Simulation summary

We ran PBE+U on Li2V3SbO8 in R-3m and found that its unit cell volume (hexagonal axes) is 478.4 Å³, its number of formula units Z is 3 and its volume per atom is 11.39 Å³.